Calculated properties

Q: What does r2SCAN give for trigonal InGa2F9 (P321) (calculated at 600 K)?
A: The ω at 50% κ_ph accumulation (100 nm grains) is 62 cm-1 and the ω at 90% κ_ph accumulation (100 nm grains) is 300 cm-1.

Q: What does r²SCAN+rVV10 give for orthorhombic CaY2Te4 (Imma) (calculated at 300 K)?
A: The ω at 50% κ_ph accumulation (100 nm grains) is 54 cm-1 and the ω at 90% κ_ph accumulation (100 nm grains) is 120 cm-1.

Task: estimate the r2SCAN result for monoclinic Ba2Ti4O9F2 (C2/m) (calculated at 300 K).
Answer: ω at 50% κ_ph accumulation (100 nm grains) 82 cm-1 and ω at 90% κ_ph accumulation (100 nm grains) 343 cm-1

Task: estimate the r2SCAN result for tetragonal Sr2NiN2 (I4/mmm) (calculated at 600 K).
Answer: ω at 50% κ_ph accumulation (100 nm grains) 95 cm-1 and ω at 90% κ_ph accumulation (100 nm grains) 156 cm-1